Computed values

According to r2SCAN+rVV10, TlHoGeCl6 in P312 (remark: 4f levels left out) has an energy above the convex hull of 46 meV atom⁻¹, a ρ of 3.99 g/cc and a formation energy per atom including spin-orbit coupling of -1.749 eV per atom.